[r2SCAN] Ba4SnH10 (I4/m): CBM effective mass = 0.80 mₑ
[r2SCAN] IrCuGa₂ (Cmme): EFG Vzz (Cu) = 2.13 ×10²¹ V/m², copper electric field gradient (EFG) asymmetry parameter = 0.96, abs(CQ) for Cu = 11.3 MHz, highest NQR transition frequency for Cu = 6.47 MHz
[r2SCAN] Sr₃Ni₂ (Cmmm): EFG Vzz (Ni) = 2.39 ×10²¹ V/m², nickel electric field gradient (EFG) asymmetry parameter = 0.74, abs(CQ) for Ni = 9.36 MHz, highest NQR transition frequency for Ni = 5.09 MHz
[r2SCAN] Ti₂TaPt₅ (Ibam): CIELAB lightness L* = 77, a* coordinate in CIELAB color space = 1, b* (CIELAB color) = -2, metric chroma C*ab = 3